DFT results

compound	space group	method	remark	result
Ni3Cu	Pnma	r2SCAN meta-GGA	-	energy above the convex hull 57 meV atom⁻¹; atomization energy per atom 4.41 eV per atom; electronic density of states at the Fermi level N(E_F) 0.98 per eV per atom; bare electronic specific heat coefficient γ 9.28 mJ/(mol K²); mass per unit volume 9.28 g/cc
UFe2B6	Immm	r2SCAN meta-GGA	-	energy above the convex hull 0.0 meV atom⁻¹; atomization energy per atom 6.22 eV per atom; electronic density of states at the Fermi level N(E_F) 0.53 per eV per atom; bare electronic specific heat coefficient γ 11.16 mJ/(mol K²); mass per unit volume 8.65 g/cc; formation energy with SOC -0.448 eV per atom
Li3TiPt4	I4/mmm	r2SCAN meta-GGA	-	energy above the convex hull 13 meV atom⁻¹; atomization energy per atom 4.80 eV per atom; electronic density of states at the Fermi level N(E_F) 0.22 per eV per atom; bare electronic specific heat coefficient γ 4.24 mJ/(mol K²); mass per unit volume 13.24 g/cc; formation energy with SOC -0.751 eV per atom
NdCo12B6	R-3m	r2SCAN meta-GGA	-	energy above the convex hull 0.0 meV atom⁻¹; electronic density of states at the Fermi level N(E_F) 0.55 per eV per atom; bare electronic specific heat coefficient γ 24.7 mJ/(mol K²); mass per unit volume 8.10 g/cc; net moment of the non-4f electrons 9.6 μB per formula unit
TiCu5	F-43m	r2SCAN meta-GGA	-	energy above the convex hull 61 meV atom⁻¹; atomization energy per atom 4.04 eV per atom; electronic density of states at the Fermi level N(E_F) 0.84 per eV per atom; bare electronic specific heat coefficient γ 11.94 mJ/(mol K²); mass per unit volume 8.10 g/cc
Ni6SnAs	P4/mmm	r2SCAN meta-GGA	-	energy above the convex hull 44 meV atom⁻¹; atomization energy per atom 4.38 eV per atom; electronic density of states at the Fermi level N(E_F) 0.50 per eV per atom; bare electronic specific heat coefficient γ 9.52 mJ/(mol K²); mass per unit volume 9.56 g/cc; formation energy with SOC -0.125 eV per atom
SrNi4Si2	I4/mcm	r2SCAN meta-GGA	-	energy above the convex hull 103 meV atom⁻¹; atomization energy per atom 4.67 eV per atom; electronic density of states at the Fermi level N(E_F) 0.55 per eV per atom; bare electronic specific heat coefficient γ 9.10 mJ/(mol K²); mass per unit volume 6.43 g/cc
Zr3RhIrIn3	P-6	r2SCAN meta-GGA	-	energy above the convex hull 0.0 meV atom⁻¹; atomization energy per atom 5.32 eV per atom; electronic density of states at the Fermi level N(E_F) 0.34 per eV per atom; bare electronic specific heat coefficient γ 6.48 mJ/(mol K²); mass per unit volume 9.42 g/cc; formation energy with SOC -0.717 eV per atom
Ba8Ta7O24	P3m1	r2SCAN meta-GGA	-	energy above the convex hull 46 meV atom⁻¹; atomization energy per atom 6.81 eV per atom; electronic density of states at the Fermi level N(E_F) 0.12 per eV per atom; bare electronic specific heat coefficient γ 10.5 mJ/(mol K²); mass per unit volume 8.10 g/cc; formation energy with SOC -3.216 eV per atom
Pd2BiAs	R-3m	r2SCAN meta-GGA	-	energy above the convex hull 124 meV atom⁻¹; atomization energy per atom 3.54 eV per atom; electronic density of states at the Fermi level N(E_F) 0.42 per eV per atom; bare electronic specific heat coefficient γ 4.00 mJ/(mol K²); mass per unit volume 10.38 g/cc; formation energy with SOC -0.176 eV per atom
URh6Pb	P4/mmm	r2SCAN meta-GGA	-	energy above the convex hull 0.0 meV atom⁻¹; atomization energy per atom 5.50 eV per atom; electronic density of states at the Fermi level N(E_F) 0.78 per eV per atom; bare electronic specific heat coefficient γ 14.72 mJ/(mol K²); mass per unit volume 13.87 g/cc; formation energy with SOC -0.409 eV per atom
Cs9Fe2O8	C2/c	r2SCAN+U	-	energy above the convex hull 8 meV atom⁻¹; electronic density of states at the Fermi level N(E_F) 0.55 per eV per atom; bare electronic specific heat coefficient γ 24.7 mJ/(mol K²); mass per unit volume 4.92 g/cc
LaIrAl	Pnma	r2SCAN meta-GGA	-	energy above the convex hull 0.0 meV atom⁻¹; atomization energy per atom 5.77 eV per atom; electronic density of states at the Fermi level N(E_F) 0.61 per eV per atom; bare electronic specific heat coefficient γ 4.32 mJ/(mol K²); mass per unit volume 9.43 g/cc; formation energy with SOC -0.876 eV per atom
Ca3P	P21/m	r2SCAN+rVV10	-	energy above the convex hull 96 meV atom⁻¹; atomization energy per atom 3.31 eV per atom; electronic density of states at the Fermi level N(E_F) 0.31 per eV per atom; bare electronic specific heat coefficient γ 2.92 mJ/(mol K²); mass per unit volume 1.92 g/cc
Sr3Ir4Ge4	Immm	r2SCAN meta-GGA	-	energy above the convex hull 51 meV atom⁻¹; atomization energy per atom 5.15 eV per atom; electronic density of states at the Fermi level N(E_F) 0.41 per eV per atom; bare electronic specific heat coefficient γ 10.7 mJ/(mol K²); mass per unit volume 9.52 g/cc; formation energy with SOC -0.637 eV per atom
CuInCr4Te8	F-43m	r2SCAN+rVV10	-	energy above the convex hull 3 meV atom⁻¹; atomization energy per atom 3.40 eV per atom; electronic density of states at the Fermi level N(E_F) 0.06 per eV per atom; bare electronic specific heat coefficient γ 2.0 mJ/(mol K²); mass per unit volume 6.25 g/cc; formation energy with SOC -0.411 eV per atom
Tb5Ge3C	P63/mcm	r2SCAN meta-GGA	-	energy above the convex hull 32 meV atom⁻¹; electronic density of states at the Fermi level N(E_F) 0.76 per eV per atom; bare electronic specific heat coefficient γ 16.11 mJ/(mol K²); mass per unit volume 8.31 g/cc
Hf6ZnIn2	P-62m	r2SCAN meta-GGA	-	energy above the convex hull 40 meV atom⁻¹; atomization energy per atom 5.11 eV per atom; electronic density of states at the Fermi level N(E_F) 0.74 per eV per atom; bare electronic specific heat coefficient γ 15.75 mJ/(mol K²); mass per unit volume 11.87 g/cc; formation energy with SOC -0.177 eV per atom
La8Ir3PdAu4	R-3m	r2SCAN meta-GGA	-	energy above the convex hull 39 meV atom⁻¹; atomization energy per atom 5.26 eV per atom; electronic density of states at the Fermi level N(E_F) 0.55 per eV per atom; bare electronic specific heat coefficient γ 20.6 mJ/(mol K²); mass per unit volume 9.52 g/cc; formation energy with SOC -0.829 eV per atom
Sc6Co2Ag	Immm	r2SCAN meta-GGA	-	energy above the convex hull 46 meV atom⁻¹; atomization energy per atom 4.22 eV per atom; electronic density of states at the Fermi level N(E_F) 1.07 per eV per atom; bare electronic specific heat coefficient γ 22.59 mJ/(mol K²); mass per unit volume 4.64 g/cc
LaCo6Sn4	P-6m2	r2SCAN meta-GGA	-	energy above the convex hull 227 meV atom⁻¹; atomization energy per atom 4.10 eV per atom; electronic density of states at the Fermi level N(E_F) 0.35 per eV per atom; bare electronic specific heat coefficient γ 9.1 mJ/(mol K²); mass per unit volume 8.28 g/cc; formation energy with SOC 0.023 eV per atom
NbPdGa2	P4/mmm	r2SCAN meta-GGA	-	energy above the convex hull 90 meV atom⁻¹; atomization energy per atom 4.50 eV per atom; electronic density of states at the Fermi level N(E_F) 0.41 per eV per atom; bare electronic specific heat coefficient γ 3.92 mJ/(mol K²); mass per unit volume 9.14 g/cc
PrTe2Se	Cmcm	r2SCAN+rVV10	4f levels left out	energy above the convex hull 5 meV atom⁻¹; electronic density of states at the Fermi level N(E_F) 0.16 per eV per atom; bare electronic specific heat coefficient γ 1.48 mJ/(mol K²); mass per unit volume 6.70 g/cc; formation energy with SOC -1.343 eV per atom
TaNb2Sb	Ama2	r2SCAN meta-GGA	-	energy above the convex hull 1 meV atom⁻¹; atomization energy per atom 6.14 eV per atom; electronic density of states at the Fermi level N(E_F) 0.31 per eV per atom; bare electronic specific heat coefficient γ 2.96 mJ/(mol K²); mass per unit volume 11.04 g/cc; formation energy with SOC -0.296 eV per atom